Computed values

compound  functional  remark  hole barrier [eV]  experiment
a-HfO2 covered by Pt3Be  r2SCAN with HSE06 band edges  a learned potential made the glass; doubtful  3.06  -
a-SiO2 covered by Al3Ga  r2SCAN with HSE06 band edges  a learned potential made the glass; doubtful  5.326  -
Os on amorphous ZrO2  r2SCAN with HSE06 band edges  a learned potential made the glass; doubtful  3.449  -
largely disordered Zn on amorphous ZrO2 with 7 O/nm² between them  r2SCAN with HSE06 band edges  a learned potential made the glass; doubtful  3.595  -
Au(100) (Fm-3m)/Bi2OS2(001) (P4/nmm)  r2SCAN+rVV10 with HSE06 band edges  this method failed a lab check: a barrier's change between two metals on one substrate  1.29  -
C(0001) (P6_3/mmc)/Bi2Se3(0001) (R-3m)  r2SCAN+rVV10 with HSE06 band edges  this method failed a lab check: a barrier's change between two metals on one substrate  0.928  -
4H-SiC/a-Sc0.6Ti0.4O1.7 interface  r2SCAN with hybrid band edges  a learned potential made the glass  2.348  -
a-HfSiO4 covered by PtSi3  r2SCAN with HSE06 band edges  a learned potential made the glass; doubtful  4.528  -
crystalline W3ScN4 on amorphous HfO2 with 2 O/nm² between them  r2SCAN with HSE06 band edges  a learned potential made the glass; doubtful  3.997  -
GaN/a-Zn0.8Si0.2O1.2 interface  r2SCAN with hybrid band edges  a learned potential made the glass  0.822  -
GaN/a-Ta0.9Al0.1O2.06N0.23 interface  r2SCAN with hybrid band edges  a learned potential made the glass  0.716  -
a-SiO2 covered by Pd3Ag  r2SCAN with HSE06 band edges  a learned potential made the glass; doubtful  4.641  -
4H-SiC/a-Zn0.9Y0.1O1.05 interface  r2SCAN with hybrid band edges  a learned potential made the glass  1.811  -
a-ZrO2 covered by crystalline W3HfC4  r2SCAN with HSE06 band edges  a learned potential made the glass; doubtful  3.918  -
TaN(110)–ML PbI2 interface  r2SCAN+rVV10 with HSE06 band edges  the sheet didn't stay whole; this method failed a lab check: a barrier's change between two contacts, against spectra  1.972  -
monolayer BiOBr on VS2  r2SCAN+rVV10 with HSE06 band edges  this method failed a lab check: a barrier's change between two contacts, against spectra  2.28  -
β-Ga2O3(100) covered by ErAu  r2SCAN with HSE06 band edges  this method failed its lab check; 4f levels left out  4.15  -
Tm(0001) (P6_3/mmc)/PdSe2(001) (Pbca)  r2SCAN+rVV10 with HSE06 band edges  this method failed a lab check: a barrier's change between two metals on one substrate; 4f levels left out  0.50  -
4H-SiC/a-AlGaO3 interface  r2SCAN with hybrid band edges  a learned potential made the glass  2.776  -
a-HfO2 covered by largely disordered Y3Al, interfacial oxygen 4.5 nm⁻²  r2SCAN with HSE06 band edges  a learned potential made the glass; doubtful  4.608  -
a-SiO2 covered by Pb3Ti  r2SCAN with HSE06 band edges  a learned potential made the glass; doubtful  5.26  -
GaN/a-Ga2O3 interface  r2SCAN with hybrid band edges  a learned potential made the glass  1.084  the interface of GaN with Ga2O3: valence band offset = 0.9 eV (GaN's edge is the higher, anodic oxidation, P-F plot)
a-ZrO2 covered by crystalline TaZr, interfacial oxygen 4.5 nm⁻²  r2SCAN with HSE06 band edges  a learned potential made the glass; doubtful  4.232  -
a-ZrO2 covered by crystalline W3Hf, interfacial oxygen 7 nm⁻²  r2SCAN with HSE06 band edges  a learned potential made the glass; doubtful  3.854  -